Calculations on rubidium iron chloride (Rb3FeCl5) (I422, No. 97) with r2SCAN+U+rVV10 (remark: the magnetic order is undecided) yield a net moment per formula unit of 0.00 μB.
Calculations on ScSbCo2O6 (R3, No. 146) with HISS (remark: not the ground state) yield a net moment per formula unit of 6.0 μB.